Calculated properties

* monoclinic Au3Bi3Te5Se [Cm]: HSE06 (remark: doubtful: the cells may differ in a second way, such as a distortion that only some of them made, so their differences needn't come from the stated change) computed minimum direct band gap 0.826 eV
* GaAs/In0.3125Al0.6875As0.375P0.625 grown on GaAs(110): HSE06 with spin–orbit coupling barrier height for electrons going from GaAs to In0.3125Al0.6875As0.375P0.625 0.090 eV, barrier height for holes going from GaAs to In0.3125Al0.6875As0.375P0.625 0.608 eV, computed band gap of GaAs 1.304 eV, computed band gap of In0.3125Al0.6875As0.375P0.625 2.002 eV
* orthorhombic LaMg5Rh6 [Cmmm]: r2SCAN PDOS(EF) of lanthanum 5d orbitals per eV per atom of La 0.22, PDOS(EF) of lanthanum 4f orbitals per eV per atom of La 0.031, PDOS(EF) of rhodium 4d orbitals per eV per atom of Rh 0.59
* tetragonal V2Co9Ni [P4/mmm]: r2SCAN with spin–orbit coupling magnetic anisotropy energy density -0.18 MJ/m³, E_MCA -0.012 meV per magnetic atom, spin contribution to the magnetization 0.94 T